Simulation summary

Tl2U2O7 (C2/m) by r²SCAN with spin–orbit coupling -> valence spin splitting 0.00 meV, valence spin splitting coefficient α 0.00 eV Å, conduction spin splitting 0.00 meV, conduction spin splitting coefficient α 0.00 eV Å
Bi8Te3 (R-3m), -0.5% biaxial strain in the (0001) plane by HSE06 -> theoretical band gap 0.00 eV
LaIn2BiTe4 (P2/m, No. 10) by PBEsol (remark: doubtful: differences from other cells or methods may come from unequal k-meshes, smearings or other settings) -> bulk modulus 32 GPa
LiAc4CuO8 (Cmmm, No. 65) by HSE06 -> theoretical least direct gap 1.96 eV, theoretical band gap with spin-orbit coupling 1.57 eV, theoretical least direct gap with spin-orbit coupling 1.86 eV
PdPt3Ga4 (R3, No. 146) by r2SCAN -> field gradient Vzz (Pd) 1.38 ×10²¹ V/m², field gradient's asymmetry (Pd) 0.00, quadrupole coupling size (Pd) 22.1 MHz, highest NQR line (Pd) 6.62 MHz
Co2Pt2Cu3 (I4mm, No. 107) by HSE06 (remark: doubtful: it includes the strain energy of another functional's geometry) -> formation energy -0.19 eV/atom
ScSiGe (Cmcm) by WC (remark: doubtful: it includes the strain energy of another functional's geometry) -> formation energy -0.51 eV/atom
HfTi2C (Cmmm, No. 65) by r2SCAN -> quadrupole coupling size (Ti) 41.4 MHz, highest NQR line (Ti) 8.79 MHz, field gradient Vzz (C) 0.79 ×10²¹ V/m², field gradient's asymmetry (C) 0.12